DFT results

According to r2SCAN, sulfate of potash magnesia in P213 has a K 3p PDOS per atom integrated over occupied states of 6.0, a VBM-referenced center of mass of the occupied K 3p partial DOS of -11.28 eV, a S 3p PDOS per atom integrated over occupied states of 1.2, a VBM-referenced center of mass of the occupied S 3p partial DOS of -6.09 eV, an O 2p PDOS per atom integrated over occupied states of 5.0 and a VBM-referenced center of mass of the occupied O 2p partial DOS of -2.78 eV.
At the r2SCAN level, the yttrium iron platinum germanide Y2FePt3Ge4 in P-4m2 shows a Ge 4s PDOS per atom integrated over occupied states of 1.4, an occupied Ge 4s band center relative to the Fermi level of -9.37 eV, a Ge 4p PDOS per atom integrated over occupied states of 3.0 and an occupied Ge 4p band center relative to the Fermi level of -3.95 eV.
At the r2SCAN level, intermetallic Pd4PtAg in Fddd shows a Pd 4d PDOS per atom integrated over occupied states of 9.3, an occupied Pd 4d band center relative to the Fermi level of -2.44 eV, a Pt 5d PDOS per atom integrated over occupied states of 9.0, an occupied Pt 5d band center relative to the Fermi level of -2.86 eV, an Ag 4d PDOS per atom integrated over occupied states of 9.8 and an occupied Ag 4d band center relative to the Fermi level of -4.20 eV.
At the r²SCAN+U level, K2Fe(SO4)2·2H2O in P-1 shows a S 3p PDOS per atom integrated over occupied states of 1.2, a VBM-referenced center of mass of the occupied S 3p partial DOS of -7.54 eV, an O 2p PDOS per atom integrated over occupied states of 5.0 and a VBM-referenced center of mass of the occupied O 2p partial DOS of -4.55 eV.